First-principles data

MnK₃H₅ [I4/mcm, #140]
functional: DFT-r2SCAN
Cv (T = 50 K): 54.9 J/(mol K)
Cv (T = 100 K): 94.5 J/(mol K)
Cv (T = 200 K): 134.1 J/(mol K)
Cv (T = 298 K): 158.4 J/(mol K)
Cv (T = 600 K): 194.4 J/(mol K)
Cv (T = 1000 K): 210.6 J/(mol K)

Hf₂VSe₄S₂ [C2/m, #12]
functional: PBEsol+DMFT
Sommerfeld constant: 44.082 mJ/(mol K²)

Ca3RhGa2 [Pnma]
functional: DFT-r2SCAN
ΔE_hull: 38 meV/atom
cohesive energy per atom: 3.44 eV/atom
density of states at the Fermi energy: 0.60 per eV per atom
unrenormalized Sommerfeld coefficient γ0: 8.52 mJ/(mol K²)
density: 3.89 g/cc

La5AgPb3 [P63/mcm]
functional: DFT-r2SCAN
ΔE_hull: 19 meV/atom
cohesive energy per atom: 4.14 eV/atom
density of states at the Fermi energy: 0.49 per eV per atom
unrenormalized Sommerfeld coefficient γ0: 10.44 mJ/(mol K²)
density: 8.06 g/cc
formation energy per atom including spin-orbit coupling: -0.719 eV/atom